PaP (Fm$\bar{3}$m, #225) | r2SCAN | magnetic moment: 0.00 μB/formula unit
Fe$_{2}$Co$_{2}$Ni (I4mm, #107) | vdW-DF-cx (remark: another spin order may be lower) | magnetic moment: 9.11 μB/formula unit
CeNiC2 (Amm2) | BEEF-vdW (remark: in its own antiferromagnetic order) | magnetic moment: 0.00 μB/formula unit
NiPSe$_{3}$ (C2/m, #12) | r2SCAN+rVV10 | magnetic moment: 0.00 μB/formula unit
Bi$_{2}$ZnO$_{4}$ (P4$_{2}$/mbc, #135) | r2SCANh | magnetic moment: 0.00 μB/formula unit
Cu$_{2}$(AsO$_{4}$)Cl (P2$_{1}$/m, #11) | r2SCAN | magnetic moment: 0.00 μB/formula unit
Ta2VGeC (Cmcm) | r2SCAN | magnetic moment: 0.00 μB/formula unit
Mn2Fe4GeSi (P-4m2) | r2SCAN | magnetic moment: 15.30 μB/formula unit
Mn$_{2}$InTiTe$_{5}$ (P2$_{1}$/m, #11) | r2SCAN+rVV10 (remark: the magnetic order is undecided) | magnetic moment: 9.43 μB/formula unit
K2Nb3S6 (P63/mcm) | r2SCAN | magnetic moment: 0.00 μB/formula unit
CoPd$_{8}$ (I4/mmm, #139) | r2SCAN-L | magnetic moment: 4.76 μB/formula unit
MgNb$_{2}$O$_{4}$ (Pm, #6) | r2SCAN | magnetic moment: 0.00 μB/formula unit
Sc$_{5}$Ga$_{2}$Te$_{2}$ (Cmce, #64) | r2SCAN | magnetic moment: 2.99 μB/formula unit
KSe4S5 (P-1) | r2SCAN+rVV10 | magnetic moment: 0.00 μB/formula unit
SmAgSn (P6$_{3}$mc, #186) | PBE (remark: 4f moments left out) | magnetic moment: 0.00 μB/formula unit
CaSnCl4 (C2/m) | HSE06 | magnetic moment: 0.00 μB/formula unit